Computed values

Formula, Space group, Method, Remark, Result
Tl2CrV2Se6, C2/m, r2SCAN meta-GGA, -, magnetic moment per formula unit 6.06 μB
Li4Pu3AsS8, R-3m, r2SCAN meta-GGA, -, total magnetic moment per formula unit 15.00 μB
K2Au, Fm-3m, r2SCAN meta-GGA, -, total magnetic moment 0.71 μB per formula unit
GaSnTaS5, P4/nmm, r2SCAN+rVV10, -, total magnetic moment 0.00 μB/formula unit
RbYZnS3, Cmcm, r2SCAN+rVV10, -, net moment per formula unit 0.00 μB
Sc16HfGe15O56, R-3m, r2SCAN meta-GGA, -, magnetic moment per formula unit 0.00 μB
MnRuFeAl, F-43m, DFT (PBEsol), not the ground state, net moment 2.04 μB/formula unit
ReTcO4, P2/c, r2SCAN meta-GGA, -, net magnetic moment 0.00 μB per formula unit
MnSbS2Br, C2/m, r2SCAN+rVV10, -, total magnetic moment 0.00 μB per formula unit
Rb2NiSe3, Pnma, r2SCAN meta-GGA, -, total magnetic moment 0.00 μB per formula unit
La32RuSb23, I-4, DFT (PBEsol), -, magnetic moment per formula unit 0.00 μB
InMo3Te3, P63/m, r2SCAN meta-GGA, -, net moment 0.00 μB/formula unit
ScZr3C3, C2/m, r2SCAN+rVV10, the magnetic order is undecided, total magnetic moment 0.29 μB/formula unit
PdThSe2, P21/c, r2SCAN meta-GGA, -, magnetic moment per formula unit 0.00 μB
herbertsmithite (Cu3Zn(OH)6Cl2), -, r2SCAN meta-GGA, the magnetic order is undecided, total spin moment 0.00 μB per formula unit
VPtS4, C2/m, vdW-DF2, another spin order may be lower, total magnetic moment 1.13 μB/formula unit
ScMgIn, F-43m, r2SCAN meta-GGA, -, magnetic moment per formula unit 0.00 μB
AgAuO3, Cc, r2SCAN+rVV10, -, magnetic moment 0.00 μB per formula unit
HgGa4As4S, I-4, r2SCAN meta-GGA, -, total magnetic moment 0.00 μB per formula unit
MnTi3Se8, R-3m, r2SCAN+rVV10, -, magnetic moment 3.16 μB per formula unit
La4Ag2In5, P2/m, r2SCAN meta-GGA, -, net magnetic moment per f.u. 0.61 μB
Li2Ga2TaVS8, C2/m, DFT (PBE), another spin order may be lower, magnetic moment per formula unit 2.00 μB
neodymium oxybromide (NdOBr), Cmme, DFT (PBEsol), -, magnetic moment 0.00 μB/formula unit
barium zinc tantalate (Ba3ZnTa2O9), P-3m1, HSEsol, -, magnetic moment 0.00 μB per formula unit